r2SCAN with HSE06 band edges predicts that the Sc_In defect in Ag2 In1 O4 Sc1 [P-3m1, no. 164] (chemical potentials set by the host's decomposition products) has a formation energy at the VBM for charge state 0 of 0.15 eV.